[DFT-PBEsol] YInN₂ (P4/nmm, No. 129): unit cell volume = 107.9 Å³, number of formula units Z = 2
[SevenNet-l3i5 (machine-learned potential)] HfSiC₂ (R3m, No. 160): unit cell volume (hexagonal axes, Z = 3) = 162.9 Å³
[DFT-PBEsol] BaIn₄ (I4/mmm, No. 139): unit cell volume (10 atoms) = 293.6 Å³
[rVV10] MoSn2S6 (R-3): unit cell volume (hexagonal axes, Z = 3) = 603.9 Å³
[r2SCAN+rVV10] Na₂LiDyCl₆ (R3, No. 146): unit cell volume (hexagonal axes, 30 atoms) = 710.4 Å³, volume per atom = 23.68 Å³
[DFT-r2SCAN] MoZn₃ (I4/mmm, No. 139): unit cell volume (8 atoms) = 114.6 Å³
[MACE-MPA-0 (machine-learned potential)] BaCuGe3 (Fmm2): unit cell volume (20 atoms) = 440.9 Å³
[SevenNet-l3i5 (machine-learned potential)] TiMo₂SiC₄ (P3m1, No. 156) (remark: doubtful: it relaxed to a cell whose proportions differ from the given one's by over 8%): unit cell volume = 97.93 Å³, number of formula units Z = 1, volume per atom = 12.24 Å³
[DFT-PBEsol] Zr2SiGe3N8 (Cm): unit cell volume = 308.6 Å³, number of atoms in the cell = 28, volume per atom = 11.02 Å³
[MACE-MPA-0 (machine-learned potential)] Ti2CrN3 (C2/c): unit cell volume (24 atoms) = 218.4 Å³
[DFT-HSE06] SnZn4Te5 (Imm2): unit cell volume = 635.9 Å³, number of formula units Z = 2
[r2SCAN+D3(BJ)-ATM] CaAg2SiSTe3 (Cm): unit cell volume (Z = 2) = 459.7 Å³